Calculated properties

crystal; space group; system; method; remark; result
MgPtZn3; Cmcm, #63; -; r2SCAN; -; states at the Fermi level 0.29 per eV per atom
In2TiF6; C2/m; -; r²SCAN+U+rVV10; -; "hole mass (at 8° from the normal to the ab plane) 0.56 m_e; hole mass (at 8° from a) 0.68 m_e; hole mass (along b) 1.2 m_e"
Mg2(PO4)(OH)·3H2O; P2_1/c, #14; -; r2SCAN; -; bulk modulus 56 GPa
ZnMn2(PO4)2·H2O; P2_1/c, #14; -; r²SCAN+U; -; "Neel temperature 16 K; mean field temperature 32 K; Curie Weiss temperature -36 K; magnon bandwidth 3.3 meV; fastest magnon speed 1.2 km/s; slowest magnon speed 0.66 km/s"
arsenopyrite-type iridium pernitride; -; at 300 K; r2SCAN; -; "lattice thermal conductivity 130 W/(m K); isotopically pure lattice thermal conductivity 140 W/(m K); lattice thermal conductivity in 100 nm grains 39 W/(m K); lattice thermal diffusivity 50 mm²/s; isochoric heat capacity 2.72 MJ/(m³ K); heat capacity weighted anharmonic linewidth percent of frequency 0.21"
CdSnAs2 (110) [I-42d] on CuI (110) [F-43m]; -; -; HSE06; not checked against measurements; "valence offset (film less substrate) 0.18 eV; conduction offset (film less substrate) -2.17 eV"
IrGe (001) [Pnma]/GaP (100) [F-43m] junction; -; -; r²SCAN+rVV10; -; shortest distance across 2.25 Å
Ni2GaSbO6(11-20) surface; R3, #146; top layer O, then O, O and Ni2GaSb, from the bulk band edges; HSE06; -; surface electron affinity 5.3 eV
TiMo5Ir2; P-4m2; -; PBEsol; -; "density of states within about 0.2 eV of the Fermi level 1.013 states/eV per atom; shear modulus (Hill average) 119.0 GPa; Young's modulus (Hill average) 313.5 GPa; elastic constant C11 524.6 GPa; elastic constant C12 172.7 GPa; elastic constant C13 165.3 GPa"
FeRuO4(0 0 1) surface; P2_1/c, #14; top layer O, then O and FeRu; r2SCAN; -; "filled surface states above valence top 0.11 eV; tensile surface stress averaged over directions 1.4 N/m"
NiAs-type niobium monosulfide; -; +3% uniaxial strain along [1-100]; r2SCAN; -; mean transverse strain -0.936 %
SbHSF10; P2_1/c, #14; -; r²SCAN+rVV10; -; "mean Bader basin volume (Sb) 8.2 Å³; mean Bader basin volume (H) 1.1 Å³; mean Bader basin volume (S) 9.0 Å³; mean Bader basin volume (F) 14.8 Å³"